Simulation summary

| Crystal | Space group | Method | Effective mass of holes at an angle of 8° to [111̄] [m₀] | Effective mass of holes at an angle of 18° to [101] [m₀] | Effective mass of holes at an angle of 22° to [11̄0] [m₀] |
|---|---|---|---|---|---|
| NaAmP2S6 | P-1 | r²SCAN | 1.5 | 4.5 | 8.6 |